DFT results

[r2SCAN with HSE06 band edges] C3Sc4 (I-43d), native Sc interstitial (remark: further charges may be stable): zero phonon line (electron capture at charge +2) = 0.60 eV, relaxation energy (electron capture at charge +2) = 0.14 eV, mean phonon energy (electron capture at charge +2) = 52 meV, lower bound on the Huang Rhys factor (electron capture at charge +2) = 2.8, classical barrier to nonradiative capture (electron capture at charge +2) = 0.36 eV, emission peak if radiative (electron capture at charge +2) = 0.46 eV